With DFT-r2SCAN, we obtain for potassium thallium oxide (KTlO) [C2/m] a static dielectric constant of 10.

With DFT-r2SCAN, we obtain for takedaite (Ca3(BO3)2) a static dielectric constant of 10.

Calculations on barium niobium tungsten oxide (Ba4Nb2WO12) [R3m] with DFT-r2SCAN yield a static dielectric constant of 139.

With DFT-r2SCAN, we obtain for scandium rhodium sulfide (Sc3RhS6) [R-3] a static dielectric constant of 20.